With DFT (r2SCAN), we obtain for LaPtZnGe2 [I-4m2] a DOS at the Fermi level of 0.24 per eV per atom.
Calculations on Y2Ni3 [Cmce] with DFT (r2SCAN) yield a DOS at the Fermi level of 0.64 per eV per atom.
Calculations on Y5SiSe4 [I4/m] with DFT (r2SCAN) yield a DOS at the Fermi level of 0.39 per eV per atom.
Calculations on SrNiZn [P-6m2] with DFT (r2SCAN) yield a DOS at the Fermi level of 0.48 per eV per atom.
With DFT (r2SCAN), we obtain for TaMnP [P-62m] a DOS at the Fermi level of 0.42 per eV per atom.
With DFT (r2SCAN), we obtain for Ba2Pd3P3 [Immm] a DOS at the Fermi level of 0.32 per eV per atom.
Calculations on NiPdZn2 [Fm-3m] with DFT (r2SCAN) yield a DOS at the Fermi level of 0.53 per eV per atom.
Calculations on Fe2RhPt8 [C2/m] with DFT (r2SCAN) yield a DOS at the Fermi level of 0.87 per eV per atom.
Calculations on La2AgSn [Fm-3m] with DFT (r2SCAN) yield a DOS at the Fermi level of 0.44 per eV per atom.
With r²SCAN+rVV10, we obtain for Po [R-3m] a DOS at the Fermi level of 0.56 per eV per atom.
With DFT (r2SCAN), we obtain for ScZr2Al [I4/mmm] a DOS at the Fermi level of 0.84 per eV per atom.
With DFT (r2SCAN), we obtain for Ni2Pt [Pnma] a DOS at the Fermi level of 1.12 per eV per atom.